glassy Ta₄W₄SiC was studied in r²SCAN (remark: a learned potential made the glass; this method failed its lab check), where its κ_total(600 K) equals 9.14 W/(m K). Within r²SCAN, tungsten-tantalum-boron-nitrogen glass (53 at.% W, 5 at.% Ta, 37 at.% B and 5 at.% N) (remark: a learned potential made the glass; this method failed its lab check) is found to have a κ_total(100 K) of 1.82 W/(m K), a κ_total(150 K) of 2.56 W/(m K), a κ_total(200 K) of 3.27 W/(m K), a κ_total(250 K) of 3.96 W/(m K), a κ_total(400 K) of 6.05 W/(m K) and a κ_total(500 K) of 7.47 W/(m K).